| crystal | space group | method | result |
|---|---|---|---|
| CaPd<sub>9</sub>Sb<sub>2</sub> | P4/mmm | r2SCAN | avg. Bader vol. (Ca) 11.4 Å3; avg. Bader vol. (Pd) 16.9 Å3; avg. Bader vol. (Sb) 17.0 Å3 |
| RbK2NaI4 | P2/m, #10 | r2SCAN+rVV10 | avg. Bader vol. (Rb) 28.6 Å3; avg. Bader vol. (K) 23.0 Å3; avg. Bader vol. (Na) 11.5 Å3; avg. Bader vol. (I) 62.3 Å3 |